According to HSE06, TiNiGe half-Heusler has a volume of the conventional unit cell of 176.0 Å³ and a number of atoms in the cell of 12. At the HSE06+D3 level, Ge1 O1 Se2 Sr1 [P212121, no. 19] shows a volume of the conventional unit cell (Z = 4) of 456.6 Å³. According to r2SCAN, Cs2 Se3 Sn1 [Cmcm, no. 63] has a unit cell volume of 926.8 Å³ and a number of formula units Z of 4. According to r2SCAN, Cu1 Sb1 Se2 [R3m, no. 160] has a cell volume (hexagonal axes) of 309.4 Å³ and a number of atoms in the cell of 12. At the r2SCAN level, Al3 Ge3 Mg1 [R-3, no. 148] shows a unit-cell volume (hexagonal axes) of 875.7 Å³ and a number of formula units Z of 6. At the PBE+D3(BJ) level, As2 Ga2 In1 Sb1 [P3m1, no. 156] shows a unit cell volume (6 atoms) of 160.9 Å³ and a volume per atom of 26.81 Å³. At the SevenNet-l3i5 (machine-learned potential) level, Pb2 Pt1 [P31m, no. 157] shows a volume of the unit cell of 244.8 Å³, a number of formula units Z of 3 and a volume per atom of 27.20 Å³. According to r2SCAN, Hf3 N4 Zr1 [Pm-3m, no. 221] has a unit cell volume (8 atoms) of 93.60 Å³ and a volume per atom of 11.70 Å³. According to MACE-MPA-0 (machine-learned potential), Au1 Ga1 Ge1 Se3 Te1 [P1, no. 1] has a unit cell volume of 192.6 Å³ and a number of atoms in the cell of 7. At the PBEsol level, Co1 Cu1 Pt1 [Imm2, no. 44] shows a cell volume V of 74.61 Å³, a number of formula units Z of 2 and a volume per atom of 12.43 Å³. At the r2SCAN level, Ge1 In2 Li2 Se6 [Cc, no. 9] shows a volume of the unit cell (44 atoms) of 1167 Å³. According to r2SCAN+rVV10, Be1 S2 Zn1 [I-42d, no. 122] has a unit cell volume of 266.4 Å³ and a number of formula units Z of 4. According to LDA, Li1 S1 Se1 Y1 [R3m, no. 160] has a unit cell volume (hexagonal axes) of 243.2 Å³ and a number of atoms in the cell of 12. At the SCAN level, InGa5P3As3 [Cm] shows a unit cell volume (Z = 2) of 535.1 Å³. According to r2SCAN+rVV10, Al1 Cr1 O3 [R32, no. 155] has a cell volume (hexagonal axes) of 270.6 Å³, a number of formula units Z of 6 and a volume per atom of 9.020 Å³. According to r2SCAN, CeRhPO [P4/nmm] has a volume of the unit cell of 128.6 Å³ and a number of formula units Z of 2. According to HSE06, Pd2 Zn3 Zr1 [P4mm, no. 99] has a cell volume (Z = 1) of 94.57 Å³ and a volume per atom of 15.76 Å³. At the r2SCAN level, Au1 Mg2 Pd6 [P42/mnm, no. 136] shows a conventional cell volume of 278.3 Å³ and a number of formula units Z of 2. At the PBEsol level, Au1 Gd1 O1 Se1 [P4/nmm, no. 129] shows a cell volume (Z = 2) of 143.0 Å³. According to PBEsol, ZrGe2 [Cmcm] has a volume of the conventional unit cell (Z = 4) of 212.7 Å³. According to PBEsol, S1 Se1 Te2 Zn4 [P3m1, no. 156] has a cell volume V (8 atoms) of 193.4 Å³ and a volume per atom of 24.17 Å³. At the PBEsol level, CuIn3 [P3m1] shows a unit cell volume (12 atoms) of 260.0 Å³. At the PET-OMat-S+D3(BJ) (machine-learned potential) level, MgAgAs-type ScAuSn shows a unit cell volume of 265.8 Å³ and a number of atoms in the cell of 12. According to r2SCAN+rVV10, SrPo2O2(BO3)2 [R-3m] has a volume of the conventional unit cell (hexagonal axes) of 469.6 Å³, a number of formula units Z of 3 and a volume per atom of 12.04 Å³.